Simulation summary

compound & space group & system & method & remark & result \\
\hline
Li4SrP2 & R-3m, rhombohedral & Li self-interstitial (Li_i) & DD-RSH-CAM & - & trap level E_t − E_v (+1/0) 1.91 eV; trap depth E_c − E_t (+1/0) 0.03 eV \\
Cu$_2$MgTiS$_4$ & #121 & Pr replacing Cu & DFT-HSE06 & further charges may be stable; 4f levels left out & trap level E_t − E_v (+2/+1) 1.09 eV; trap depth E_c − E_t (+2/+1) 0.85 eV; trap level E_t − E_v (+1/0) 1.41 eV; trap depth E_c − E_t (+1/0) 0.53 eV \\